Calculated properties

When RbUO3Cl (P21/m) (at 300 K) is calculated with r²SCAN, the median v_g (heat carriers, lowest-κ direction) is 0.98 km s⁻¹ and the median heat-carrier lifetime in the least thermally conductive direction is 6.2 ps.
When Ba2BO3Br (No. 164) (at a temperature of 300 K) is calculated with r²SCAN, the median v_g (heat carriers, lowest-κ direction) is 1.0 km s⁻¹ and the median heat-carrier lifetime in the least thermally conductive direction is 12 ps.
When NaV(SO4)2 (C2/m) (at 300 K) is calculated with r2SCAN+U, the median v_g of heat-carrying phonons is 2.8 km s⁻¹.
We ran r²SCAN on the lanthanum bismuth oxide La3BiO3 (No. 12) (at a temperature of 300 K) and found that its median group velocity of heat-carrying phonons along the direction of highest thermal conductivity is 1.6 km s⁻¹ and its median lifetime of phonons carrying heat along the best-conducting direction is 11 ps.
When the gallium sulfide GaS (No. 12) (at a temperature of 300 K) is calculated with r2SCAN+rVV10, the median v_g (heat carriers, lowest-κ direction) is 0.91 km s⁻¹ and the median heat-carrier lifetime in the least thermally conductive direction is 41 ps.
When MnInGaS4 (R3m) (at 600 K) is calculated with r2SCAN+rVV10, the median group velocity of heat-carrying phonons along the direction of highest thermal conductivity is 1.7 km s⁻¹ and the median lifetime of phonons carrying heat along the best-conducting direction is 5.4 ps.
When KCrS2 (R-3m) (at 300 K) is calculated with r²SCAN, the median group velocity of heat-carrying phonons along the direction of highest thermal conductivity is 2.3 km s⁻¹ and the median lifetime of phonons carrying heat along the best-conducting direction is 6.8 ps.
We ran r²SCAN on Ga3AgAs2Se2 (No. 115) (at a temperature of 300 K) and found that its median group velocity of heat-carrying phonons along the direction of highest thermal conductivity is 1.4 km s⁻¹ and its median lifetime of phonons carrying heat along the best-conducting direction is 7.2 ps.